Calculated properties

* chalcopyrite silver gallium telluride: MS2 ΔH_f -0.24 eV atom⁻¹ [lab value: formation enthalpy -119.6 kJ/mol (298 K, EMF)]
* Fr2NbOCl5 in I4mm: r2SCAN+rVV10 bulk modulus B_0 15 GPa
* Ir3Rh2 in I4/mmm, no. 139: r²SCAN number of electrons in occupied 4d states per Rh atom 8.1, centroid of the occupied Rh 4d PDOS (E_F = 0) -3.36 eV, number of electrons in occupied 5d states per Ir atom 7.8, centroid of the occupied Ir 5d PDOS (E_F = 0) -3.85 eV
* PdBi3O7 in C222_1, no. 20: r²SCAN DOS at the Fermi level (SOC included) 0.41 per eV per atom
* CaFeTiP3O12 in R3c, no. 161: HSE calculated minimum direct band gap 4.02 eV
* Zr4ScTe8 in R-3m, no. 166: r2SCAN+rVV10 dip position in the reflection spectrum 480 nm, reflectance at the dip minimum 24 %
* SnScCsF6 in P3, no. 143: r²SCAN electric field gradient V_zz at Cs -4.03 ×10²¹ V/m², η_Q(Cs) 0.00, magnitude of e²qQ/h at the Cs site 0.334 MHz, Cs NQR frequency ν_NQR (highest line) 0.072 MHz, electric field gradient V_zz at Sc 3.05 ×10²¹ V/m², η_Q(Sc) 0.00
* GaCoFe2 in P4/mmm, no. 123: r²SCAN bulk modulus B_0 159 GPa
* Pt3Ti2Mg in P4/mmm, no. 123: GGA-PBEsol (remark: without LO-TO splitting) top zone-centre optical mode 299 cm-1
* Au5PtMg6 in Immm, no. 71: r²SCAN intraband plasma frequency 7.77 eV, rms band velocity at the Fermi level 12.1 ×10⁵ m/s, ρλ 10.3 ×10⁻¹⁶ Ω m², smallest principal plasma frequency 7.57 eV, maximum plasma frequency 7.95 eV, ρλ along the most favorable axis 9.82 ×10⁻¹⁶ Ω m²
* C12H13N3O2S in P-1: r2SCAN+rVV10 density of states effective mass for electrons 1.8 mₑ, CB effective density of states at room temperature 6.3e+19 per cm³, splitting between the lowest and second-lowest conduction bands 0.11 eV, hole mass 4.0 mₑ, m_h* (DOS) 3.8 mₑ, effective density of states for holes at room temperature 1.9e+20 per cm³
* Y2Ag3GeTe6 in C2/m: r2SCAN+rVV10 cell volume per atom 27.7 Å³/atom
* Ti12CO3N2 in Cmm2, no. 35: vdW-DF2 calculated VBM–CBM gap 0.00 eV
* NiCuKF6 in Imma, no. 74: r2SCAN+U ΔH_f -2.20 eV atom⁻¹
* Ga5Fe in I4/mcm, no. 140: GGA-PBEsol (remark: without LO-TO splitting) top zone-centre optical mode 334 cm-1
* c-BN(110)/fcc Al(110): r2SCAN+rVV10 (remark: this method missed its lab check) zero-frequency relative permittivity of the film's bulk crystal in the out-of-plane direction 6.94, bulk electronic dielectric constant of the film material normal to the interface 4.47
* ThSiTe(001) surface in I4/mmm, no. 139: r²SCAN surface energy 0.19 J/m^2
* BiHfBa2O6 in P-1, no. 2, -1.6% biaxial strain in the (010) plane: r²SCAN longest center-to-vertex distance in the O coordination polyhedron 2.225 Å, lattice strain perpendicular to the (010) planes 1.399 %
* ZnCd2Te3 in P3m1, no. 156, +1% biaxial strain in the (0001) plane: SevenNet-0 (machine-learned potential) softest optical mode frequency at q = 0 (negative if unstable) 28.02 cm-1
* VSc3Mg2S8 in R-3m, no. 166: r²SCAN number of electrons in occupied 3d states per Sc atom 1.6, number of electrons in occupied 3d states per V atom 3.5, band center ε_3d − E_VBM of occupied V states -1.62 eV, number of electrons in occupied 3p states per S atom 5.0, band center ε_3p − E_VBM of occupied S states -2.55 eV
* Ni4Hf3Ge4(011) surface in Immm, no. 71: RPBE E_ads of CO (RPBE) -1.29 eV
* CsTlHgCl4 in P21/m: r2SCAN+rVV10 NN Hg–Cl separation 2.42 Å, NN Tl–Cl separation 3.04 Å, NN Cs–Cl separation 3.40 Å
* V2Li3Sb4(10-10) surface in P6_3/mmc, no. 194: r²SCAN surface energy 0.80 J/m^2
* NiCoSi in Pnma, no. 62: r²SCAN μ_Co 0.56 μ_B, μ_Ni 0.17 μ_B
* YOF in P21/c, Hf on Y's site: r2SCAN with HSE06 band edges PL band width W(300 K) for hole capture by the 0 state 0.77 eV
* LiH3NCl in P2_1, no. 4: MACE-MPA-0+D3(BJ) (machine-learned potential) softest optical mode frequency at q = 0 (negative if unstable) 36.94 cm-1
* Bi2Sc6SbTe3 in C2/m, no. 12: r2SCAN+SOC mean density of states in a window of roughly ±0.4 eV centred on E_F 0.580 states/eV per atom
* P63/mmc Nd(0001) on Pnnm CrB4(001): r2SCAN+rVV10 work of separation W_sep 3.47 J/m^2, minimum distance across the interface d_min 2.52 Å, Φ(Nd) − Φ(CrB4) -1.43 eV
* 2H-silicon(10-13) surface: r²SCAN surface energy 1.58 J/m^2 [lab value: Si (Fd-3m): surface energy 1.24 J/m² (single crystal, solid-vapour)]
* Ga3Rh4MgCa2 in P-4m2, no. 115: r²SCAN electric field gradient V_zz at Ca 0.10 ×10²¹ V/m², η_Q(Ca) 0.57, magnitude of e²qQ/h at the Ca site 0.097 MHz, Ca NQR frequency ν_NQR (highest line) 0.020 MHz, electric field gradient V_zz at Mg 0.37 ×10²¹ V/m², η_Q(Mg) 0.00
* BeSiAsP in Cc, no. 9, arsenic monovacancy (V(As)): r2SCAN with HSE06 band edges ZPL (e⁻ capture at q = +1) 0.89 eV, E_rel (e⁻ capture at q = +1) 0.24 eV, mean phonon energy of the q → q − 1 electron-capture transition with q = +1 35 meV, Huang–Rhys factor S (lower bound, electron capture, q = +1) 6.8, classical barrier height E_b for radiationless electron capture at defect charge +1 0.44 eV, PL peak position for radiative electron capture by the +1 charge state 0.65 eV
* AuGaS2 in I-42d: rVV10 (remark: doubtful: it includes the strain energy of another functional's geometry) ΔH_f -0.43 eV atom⁻¹